DFT results

SevenNet-l3i5 (machine-learned potential) run on rhombohedral Al2O6TiY (space group #155) finished: cell volume (hexagonal axes, Z = 3) = 298.3 Å³, volume per atom = 9.942 Å³